Calculated properties

compound, space group, theory, remark, net magnetization [μ_B/atom]
Cs2NaSbSe4, "I-42m, tetragonal", PBEsol, -, 0.0
Li2BeF4 (dilithium tetrafluoroberyllate), "Pnma, orthorhombic", r²SCAN0, -, 0.0
KBiSc2Se6, Cm, HSE06+D3, -, 0.0
BaSrAu2Sb2 (barium strontium gold antimonide), "P-6m2, hexagonal", r²SCAN+rVV10, -, 0.0
U3CuSb5, P63/mcm, r²SCAN+rVV10, -, 0.2
CsAsF6 (caesium hexafluoroarsenate), "R-3, rhombohedral", r²SCAN+rVV10, -, 0.0
NaTiO(BO3), P-6c2, r2SCAN, -, 0.0
Cu2WSe4 (copper tungsten selenide), "P-42m, tetragonal", r²SCAN+rVV10, -, 0.0
CaP2Se6V, "R3, rhombohedral", r²SCAN+rVV10, the magnetic order is undecided, 0.3
ZnInGa2Sn intermetallic, "I4mm, tetragonal", r2SCAN, -, 0.0
CaPdZn intermetallic, "Pnma, orthorhombic", r2SCAN, -, 0.0
Sn2P2S6, Cm, r²SCAN+rVV10, -, 0.0